According to PBEsol, orthorhombic intermetallic MnNiAl2 (Cmmm) has a unit cell volume of 97.36 Å³ and a number of atoms in the cell of 8. At the PBE level, tetragonal rhodium manganese germanide Rh2MnGe (I4/mmm) shows a unit-cell volume of 111.4 Å³, a number of formula units Z of 2 and a volume per atom of 13.93 Å³. According to MACE-MPA-0 (machine-learned potential), trigonal sodium lithium lutetium phosphide NaLi2LuP2 (P-3m1) has a unit cell volume (6 atoms) of 105.3 Å³. According to HSE06, tetragonal BCaN2Na (I-4m2) has a cell volume V of 177.9 Å³ and a number of atoms in the cell of 10.